DFT results

At the HSE06 hybrid DFT level, enargite-type copper selenophosphate shows a magnetic moment per formula unit of 0.00 μB.

At the r²SCAN+rVV10 level, K₆MnZrTiO₄F₈ (space group C2/m, No. 12) shows a magnetic moment per formula unit of 0.00 μB.

According to DFT (PBE), LaFeSc₂O₆ (space group I-42m, No. 121) (remark: not the ground state) has a total spin moment of 5.0 μB per formula unit.

According to PBE0, Nb₂ReOs (space group Fm-3m, No. 225) has a magnetic moment of 0.00 μB per formula unit.

According to r2SCAN meta-GGA, YMg₃As₃ (space group R-3, No. 148) has a magnetic moment of 0.00 μB per formula unit.

At the r²SCAN+rVV10 level, Sc₂AuZn (space group P4/mmm, No. 123) shows a magnetic moment of 0.00 μB per formula unit.

According to r2SCAN meta-GGA, C15 TaV₂ has a total magnetic moment per formula unit of 0.00 μB.

According to r²SCAN+rVV10, CsK₂Ho(PO₄)₂ (space group P-3m1, No. 164) (remark: 4f moments left out) has a total spin moment per formula unit of 0.00 μB.

According to r²SCAN+rVV10, Cs₂S₂O₅ (space group C2/c, No. 15) has a total spin moment per formula unit of 0.00 μB.

According to DFT-LDA, L10 MnGa (space group P4/mmm, No. 123) (remark: other calculations of this phase find no net moment) has a net magnetic moment of 2.42 μB per formula unit.

According to SOGGA11, CoPt2 (space group C2/m) has a magnetic moment per formula unit of 2.58 μB.

At the r²SCAN+rVV10 level, Sr₄C₂Cl₅ (space group Immm, No. 71) shows a net moment of 0.00 μB/formula unit.

According to r2SCAN meta-GGA, CrZnAl₂ (space group I-4m2, No. 119) has a magnetic moment of 0.00 μB per formula unit.

According to r2SCAN meta-GGA, Ni₃Rh₃Cu (space group P6₃/m, No. 176) has a magnetic moment of 5.99 μB/formula unit.

According to r²SCAN+rVV10, CsCdThPSe₂ (space group Cmc2₁, No. 36) has a net moment of 0.00 μB/formula unit.

According to PBEsol0, MoSbF₆ (space group R-3, No. 148) (remark: doubtful: it relaxed to a cell whose proportions differ from the given one's by over 8%; another spin order may be lower) has a total magnetic moment per formula unit of 3.00 Bohr magnetons.

At the r²SCAN+rVV10 level, In₂GeTe₄ (space group P2₁, No. 4) shows a total spin moment of 0.00 μB per formula unit.

At the r2SCAN meta-GGA level, TiRh₂Be (space group Fm-3m, No. 225) shows a magnetic moment of 0.00 μB per formula unit.

According to r2SCAN meta-GGA, BaMo₂P₂ (space group I4/mmm, No. 139) has a total magnetic moment per formula unit of 0.00 Bohr magnetons.

According to r2SCAN meta-GGA, Hf₃Co₄NiB₂ (space group P4/mbm, No. 127) has a magnetic moment of 3.19 μB/formula unit.

At the HSE06 hybrid DFT level, Ra2HfO4 (space group Pnma) shows a magnetic moment per formula unit of 0.00 μB.

According to r2SCAN meta-GGA, HoNiC (space group P4₂/mmc, No. 131) (remark: 4f moments left out) has a total magnetic moment per formula unit of 0.00 μB.

According to r2SCAN meta-GGA, Ta3MnFe8 (space group R3m) has a net moment per formula unit of 19.74 μB.

At the r2SCAN meta-GGA level, VAs3O9 (space group Cc) shows a magnetic moment of 0.00 μB/formula unit.